According to r²SCAN, LuZr2B2 (P6_3/mmc, #194) has a unit cell volume (10 atoms) of 165.1 Å³ and a volume per atom of 16.51 Å³.